Simulation summary

compound	space group	method	result
oP10-chromium tetraboride	-	DFT-r2SCAN	mean linear thermal expansion (1000 K) 8.7 ppm/K; mean linear thermal expansion (1300 K) 9.0 ppm/K
cubic magnesium peroxide	-	DFT-r2SCAN	mean linear thermal expansion (100 K) 1.7 ppm/K; mean linear thermal expansion (200 K) 6.3 ppm/K; mean linear thermal expansion (300 K) 8.8 ppm/K; mean linear thermal expansion (400 K) 10.0 ppm/K; mean linear thermal expansion (500 K) 10.7 ppm/K; mean linear thermal expansion (700 K) 11.4 ppm/K
kesterite copper zinc germanium sulfide	-	DFT-r2SCAN	mean linear thermal expansion (100 K) 4.6 ppm/K; mean linear thermal expansion (200 K) 8.6 ppm/K; mean linear thermal expansion (300 K) 10.0 ppm/K; mean linear thermal expansion (400 K) 10.6 ppm/K; mean linear thermal expansion (500 K) 10.9 ppm/K; mean linear thermal expansion (700 K) 11.2 ppm/K
silicon oxide phosphate	#148	DFT-r2SCAN	mean linear thermal expansion (100 K) 1.0 ppm/K; mean linear thermal expansion (200 K) 2.7 ppm/K; mean linear thermal expansion (300 K) 4.0 ppm/K; mean linear thermal expansion (400 K) 4.8 ppm/K; mean linear thermal expansion (500 K) 5.4 ppm/K; mean linear thermal expansion (700 K) 6.0 ppm/K